First-principles data

MnCo₅Zn₂ (I4/mmm) / r2SCAN / average Bader charge of Mn 0.49 e / average Bader charge of Co -0.13 e / average Bader charge of Zn 0.07 e
Ba2BiPuO6 (C2/m) / r2SCAN+U / average Bader charge of Ba 1.59 e / average Bader charge of Bi 1.96 e / average Bader charge of Pu 2.54 e / average Bader charge of O -1.28 e
Ca₂LaAg₆ (P6/mmm) / r2SCAN / average Bader charge of Ca 1.41 e / average Bader charge of La 1.46 e / average Bader charge of Ag -0.71 e
Mn2Pt9As (P4/mmm) / r2SCAN / average Bader charge of Mn 1.13 e / average Bader charge of Pt -0.31 e / average Bader charge of As 0.50 e
Hf₄NiSi (I422) / r2SCAN / average Bader charge of Hf 0.83 e / average Bader charge of Ni -1.48 e / average Bader charge of Si -1.82 e
Au₈ZnAl₂ (P1̄) / r2SCAN / average Bader charge of Au -0.59 e / average Bader charge of Zn 0.68 e / average Bader charge of Al 2.02 e
BeIBr (Ima2) / r2SCAN+rVV10 / average Bader charge of Be 1.66 e / average Bader charge of I -0.79 e / average Bader charge of Br -0.87 e
Ba₂SrZn₃ (P4/mmm) / r2SCAN / average Bader charge of Ba 1.03 e / average Bader charge of Sr 1.24 e / average Bader charge of Zn -1.10 e